DFT results

* BiCl6Mn (C2, no. 5): HSE06 magnitude of the largest Mn magnetic moment within atomic spheres 3.73 μ_B
* Al5La (P6/mmm, no. 191): r²SCAN optical dielectric constant (real part, 633 nm) -14, optical dielectric constant (imaginary part, 633 nm) 26
* C16H19NO2S (P-1, no. 2): r2SCAN+rVV10 2p-projected electron count per C site in the occupied bands 2.9, occupied C 2p band centre relative to the VBM -4.47 eV, 1s-projected electron count per H site in the occupied bands 0.6, occupied H 1s band centre relative to the VBM -5.05 eV, 2p-projected electron count per O site in the occupied bands 4.8, occupied O 2p band centre relative to the VBM -3.81 eV
* Ca4OPSb (I4mm, no. 107): r2SCAN + spin-orbit coupling σ_aa/τ at zero doping and T = 900 K 0.0011 ×10¹⁸ per Ω m s, relaxation-time-normalized electrical conductivity of the undoped crystal parallel to the c axis at 900 K 0.00020 ×10¹⁸ per Ω m s
* NbO8RhSr4 (Cmmm, no. 65): GW (G0W0 from r2SCAN) calculated direct gap E_g^dir 3.37 eV, Z factor at the valence band edge 0.74, quasiparticle residue at the bottom of the conduction band 0.76, calculated E_g (with SOC) 3.16 eV, calculated minimum direct band gap with spin-orbit coupling 3.35 eV
* Ti4Co7Si6 (Im-3m): r²SCAN G-modulus 131 GPa, modulus of elasticity 325 GPa, Poisson's ratio 0.24, ρ_calc 6.25 g/cm3, bulk modulus under hydrostatic loading 207 GPa, elastic anisotropy (universal index) 0.09
* Zn3Ti2O7 (Cmc21), holes: r2SCAN + spin-orbit coupling Seebeck coefficient at 600 K and a carrier concentration of 1e+18 cm⁻³ 834 uV/K, Seebeck coefficient at 600 K and a carrier concentration of 1e+19 cm⁻³ 636 uV/K, Seebeck coefficient at 600 K and a carrier concentration of 1e+20 cm⁻³ 439 uV/K, Seebeck coefficient at 600 K and a carrier concentration of 1e+21 cm⁻³ 252 uV/K
* BaInNi (P-6m2, no. 187): PBEsol+DMFT calculated electronic band gap 0.00 eV
* Ce3CrN6 (Cmc21, no. 36): r²SCAN E_f -1.35 eV per atom
* HSeTl (I4mm, no. 107): r2SCAN+rVV10 ρ_calc 6.089 g/cm3, average nearest-neighbour interatomic distance 1.904 Å, length of lattice vector a 4.583 Å, c 7.385 Å, average Tl-site bond length (10 nearest neighbors) 3.254 Å
* SSeSi (C2/m, no. 12), P = 2 GPa: rVV10 calculated E_g^dir 2.102 eV
* AsCdCs (P63/mmc, no. 194): r²SCAN ρ_calc 5.03 g/cm3, E_hull (compound itself excluded from the hull) 22 meV per atom, cohesive energy per atom 2.07 eV per atom
* Ba4P2Pd (I-42d, no. 122): r2SCAN+rVV10 square root of the c-axis mean-square displacement (MSD) of Ba at 298 K 0.116 Å, u_rms of Ba perpendicular to c at 298 K 0.123 Å, square root of the c-axis mean-square displacement (MSD) of Pd at 298 K 0.165 Å, u_rms of Pd perpendicular to c at 298 K 0.142 Å, square root of the c-axis mean-square displacement (MSD) of P at 298 K 0.110 Å, u_rms of P perpendicular to c at 298 K 0.118 Å
* GePdS3 (C2/m, no. 12): r2SCAN and r2SCAN+rVV10 optical dielectric constant 7.17, vibrational part of the static dielectric constant 1.03, real part of the refractive index 2.68, birefringence Δn 0.710, normal-incidence reflectance below the band gap 0.208, α_el 17.2 Å³ per formula unit
* Ca3MgTe4 (Cmmm): r2SCAN and r2SCAN+rVV10 optical dielectric constant 6.29, vibrational part of the static dielectric constant 8.00, real part of the refractive index 2.51, birefringence Δn 0.006, normal-incidence reflectance below the band gap 0.185, α_el 37.2 Å³ per formula unit
* Fe8Nb3Ti (R3m, no. 160): r²SCAN plasma energy 3.14 eV, square root of the mean-square Fermi velocity 2.40 ×10⁵ m/s, product of resistivity and mean free path 14.0 ×10⁻¹⁶ Ω m², smallest intraband plasma frequency 2.87 eV, maximum plasma frequency 3.27 eV, product of resistivity and electron mean free path along the most favourable axis 12.9 ×10⁻¹⁶ Ω m²
* CaAl4 (I4/mmm), (001) surface, ending in half a plane of Ca over Al: r²SCAN work function 3.61 eV
* Hf3TiTe8 (R-3m): r2SCAN+rVV10 elastic stiffness C11 75.8 GPa, elastic stiffness C12 16.0 GPa, elastic stiffness C13 9.6 GPa, elastic stiffness C33 35.4 GPa, elastic stiffness C44 6.2 GPa, elastic stiffness C14 0.7 GPa
* Li2W2O7 (P-1), N on O's site, site 2i at 0.05 0.11 0.63, in the growth that favours it most: r2SCAN with HSE06 band edges defect formation enthalpy with the Fermi energy at midgap 3.08 eV
* Sc2Co3Ir3B4 (P6/mmm), +3.38% shear strain between [1-100] and [0001]: r²SCAN N(E) within ~0.4 eV of E_F 0.400 states/eV per atom, DOS spin polarization near E_F 19.91 %, max. atomic spin moment m_s 0.733 μ_B, strain energy 5.739 meV per atom, shear stress 4.645 GPa
* CsKS3Zr (C2/c, no. 15), substitutional Al impurity at the Zr site (AlZr), at the allowed chemical potentials that minimize its formation energy: r2SCAN+rVV10 with HSE06 band edges defect formation enthalpy with the Fermi energy at midgap 0.63 eV
* B2K2Se7 (C2/c, no. 15), 300 K: r2SCAN+rVV10 median MFP of heat-carrying phonons 22 nm, median group velocity of heat-carrying phonons 1.5 km/s, median relaxation time of heat-carrying phonons 12 ps
* PdPtY (Cmcm, no. 63): r²SCAN ε_2 at 0.5 eV excluding the intraband (Drude) term 38, ε_2 at 0.75 eV excluding the intraband (Drude) term 43, ε_2 at 1 eV excluding the intraband (Drude) term 29, ε_2 at 1.25 eV excluding the intraband (Drude) term 24, ε_2 at 1.5 eV excluding the intraband (Drude) term 22, ε_2 at 2 eV excluding the intraband (Drude) term 15
* ScTeY (P4/nmm, no. 129): r2SCAN+rVV10 elastic stiffness C11 112 GPa, elastic stiffness C12 67.7 GPa, elastic stiffness C13 41.7 GPa, elastic stiffness C33 132 GPa, elastic stiffness C44 47.2 GPa, elastic stiffness C66 80.3 GPa